{"compound": "monoclinic CsTl₂InCl₄", "space_group": "#10", "method": "r2SCAN+rVV10", "energy above the convex hull [meV per atom]": 93, "cohesive energy (E_coh) [eV/atom]": 3.05, "density ρ [g/cm³]": 4.84, "spin-orbit-corrected formation energy per atom [eV/atom]": -1.332}
{"compound": "NaBaInTe3", "space_group": "P21/m", "method": "r2SCAN+rVV10", "energy above the convex hull [meV per atom]": 42, "cohesive energy (E_coh) [eV/atom]": 3.41, "density ρ [g/cm³]": 4.98, "spin-orbit-corrected formation energy per atom [eV/atom]": -1.150}
{"compound": "orthorhombic C₄H₁₄GaN", "space_group": "#62", "method": "r2SCAN+rVV10", "energy above the convex hull [meV per atom]": 133, "cohesive energy (E_coh) [eV/atom]": 3.73, "density ρ [g/cm³]": 1.35}
{"compound": "triclinic C₉H₁₃Cl₂CuN₃", "space_group": "#2", "method": "r2SCAN+rVV10", "energy above the convex hull [meV per atom]": 187, "cohesive energy (E_coh) [eV/atom]": 4.51, "density ρ [g/cm³]": 1.78}
{"compound": "rhombohedral NaLa₂USe₆", "space_group": "#146", "method": "r2SCAN+rVV10", "energy above the convex hull [meV per atom]": 115, "cohesive energy (E_coh) [eV/atom]": 4.97, "density ρ [g/cm³]": 5.53, "spin-orbit-corrected formation energy per atom [eV/atom]": -1.804}
{"compound": "monoclinic Na₃SiO₃(OH)·H₂O", "space_group": "#14", "method": "r2SCAN", "energy above the convex hull [meV per atom]": 1, "cohesive energy (E_coh) [eV/atom]": 4.34, "density ρ [g/cm³]": 2.40}
{"compound": "Ce3FeInS7", "space_group": "P63", "method": "r2SCAN", "remark": "One compound that might be among its lowest competing phases, Ce3InS6 (structure by analogy, space group Pnnm, with 40 atoms in its primitive cell), went uncalculated, so the energy above the hull may be too low", "energy above the convex hull [meV per atom]": 20}
{"compound": "Ca2ZnSnO5", "space_group": "Cmc21", "method": "r2SCAN", "energy above the convex hull [meV per atom]": 79, "cohesive energy (E_coh) [eV/atom]": 4.98, "density ρ [g/cm³]": 5.03, "spin-orbit-corrected formation energy per atom [eV/atom]": -2.406}
{"compound": "trigonal InGaPaCl₆", "space_group": "#163", "method": "r2SCAN+rVV10", "energy above the convex hull [meV per atom]": 77, "cohesive energy (E_coh) [eV/atom]": 3.91, "density ρ [g/cm³]": 3.56, "spin-orbit-corrected formation energy per atom [eV/atom]": -1.636}
{"compound": "triclinic AgCuF₅", "space_group": "#2", "method": "r2SCAN", "energy above the convex hull [meV per atom]": 0.0, "cohesive energy (E_coh) [eV/atom]": 3.12, "density ρ [g/cm³]": 4.79}
{"compound": "orthorhombic Na₃Cm₂(BO₃)₃", "space_group": "#38", "method": "r2SCAN", "energy above the convex hull [meV per atom]": 0.0, "cohesive energy (E_coh) [eV/atom]": 6.02, "density ρ [g/cm³]": 6.11, "total magnetization [μB per formula unit]": 0.00, "spin-orbit-corrected formation energy per atom [eV/atom]": -2.777}
{"compound": "triclinic MnAl₂SeS₃", "space_group": "#1", "method": "r2SCAN", "energy above the convex hull [meV per atom]": 4, "cohesive energy (E_coh) [eV/atom]": 4.29, "density ρ [g/cm³]": 2.98}
{"compound": "orthorhombic CaGdCuSeS₂", "space_group": "#63", "method": "r2SCAN", "energy above the convex hull [meV per atom]": 22, "cohesive energy (E_coh) [eV/atom]": 4.89, "density ρ [g/cm³]": 5.02}
{"compound": "C8H5F3OS", "space_group": "P21/c", "method": "r2SCAN+rVV10", "energy above the convex hull [meV per atom]": 290, "cohesive energy (E_coh) [eV/atom]": 5.02, "density ρ [g/cm³]": 1.70}
{"compound": "monoclinic AsOBr", "space_group": "#5", "method": "r2SCAN+rVV10", "energy above the convex hull [meV per atom]": 1, "cohesive energy (E_coh) [eV/atom]": 3.40, "density ρ [g/cm³]": 4.02}
{"compound": "BiGaS3", "space_group": "Ama2", "method": "r2SCAN+rVV10", "energy above the convex hull [meV per atom]": 43, "cohesive energy (E_coh) [eV/atom]": 3.55, "density ρ [g/cm³]": 4.87, "spin-orbit-corrected formation energy per atom [eV/atom]": -0.525}
{"compound": "Cd3O2", "space_group": "Cc", "method": "r2SCAN", "energy above the convex hull [meV per atom]": 89, "cohesive energy (E_coh) [eV/atom]": 2.69, "density ρ [g/cm³]": 7.39}
{"compound": "monoclinic Na₂CrF₅", "space_group": "#15", "method": "r2SCAN+U", "energy above the convex hull [meV per atom]": 16, "density ρ [g/cm³]": 3.09}
{"compound": "triclinic C₈H₈N₄S", "space_group": "#2", "method": "r2SCAN+rVV10", "energy above the convex hull [meV per atom]": 235, "cohesive energy (E_coh) [eV/atom]": 4.86, "density ρ [g/cm³]": 1.60}
{"compound": "rhombohedral Ru(CO)₃(BF₄)₂·3H₂O", "space_group": "#148", "method": "r2SCAN+rVV10", "energy above the convex hull [meV per atom]": 15, "cohesive energy (E_coh) [eV/atom]": 4.91, "density ρ [g/cm³]": 2.54}
{"compound": "C7H10O5", "space_group": "P1", "method": "r2SCAN+rVV10", "energy above the convex hull [meV per atom]": 228, "cohesive energy (E_coh) [eV/atom]": 4.66, "density ρ [g/cm³]": 1.59}
{"compound": "K2TlPaTe4", "space_group": "P2/m", "method": "r2SCAN+rVV10", "energy above the convex hull [meV per atom]": 13, "cohesive energy (E_coh) [eV/atom]": 3.65, "density ρ [g/cm³]": 5.66, "spin-orbit-corrected formation energy per atom [eV/atom]": -1.015}
{"compound": "monoclinic K₃Ca₂SbO₆", "space_group": "#12", "method": "r2SCAN", "energy above the convex hull [meV per atom]": 0.0, "cohesive energy (E_coh) [eV/atom]": 4.46, "density ρ [g/cm³]": 3.80, "spin-orbit-corrected formation energy per atom [eV/atom]": -2.261}
{"compound": "C7H12ClCuN5O6", "space_group": "P-1", "method": "r2SCAN+rVV10", "energy above the convex hull [meV per atom]": 198, "cohesive energy (E_coh) [eV/atom]": 4.52, "density ρ [g/cm³]": 2.00}